Computed values

revPBE predicts that AlPt (No. 221) (using the ScPt cell parameters) (remark: doubtful) has a mean Fermi velocity of 9.207 10⁵ m/s.